Simulation summary

## AgTaO3 [R-3c]
the RPA on formation and cohesion (on r²SCAN's orbitals) results
formation energy by the RPA: -2.20 eV per atom
cohesive energy by the RPA: 5.83 eV per atom

## hexagonal lithium borocarbide [P63/mmc, No. 194]
the RPA on formation and cohesion (on r²SCAN's orbitals) results
formation energy by the RPA: -0.47 eV per atom
cohesive energy by the RPA: 5.18 eV per atom